DFT results

Ni3Ge2 [Pnma] by r2SCAN, harmonic -> maximum phonon wavenumber at the r2SCAN level 344 cm-1, r2SCAN minimum phonon frequency ω_min over cell-doubling modes (< 0 if imaginary) 48 cm-1, upper-to-lower edge frequency ratio of the lowest phonon band gap (r2SCAN, 1 if no gap) 1, RMS displacement of Ge along one axis at 0 K (r2SCAN) 0.0407 Å, r2SCAN Ge-projected mean phonon frequency ⟨ω⟩ 169 cm-1, Ge-sublattice mean force constant at the r2SCAN level 141 N/m
CoCu3Al4 [P4/mmm] by r2SCAN, harmonic -> maximum phonon wavenumber at the r2SCAN level 393 cm-1, r2SCAN minimum phonon frequency ω_min over cell-doubling modes (< 0 if imaginary) 59 cm-1, upper-to-lower edge frequency ratio of the lowest phonon band gap (r2SCAN, 1 if no gap) 1.06, CV per unit volume at 298 K (r²SCAN, harmonic) 2.967 MJ/(m³·K)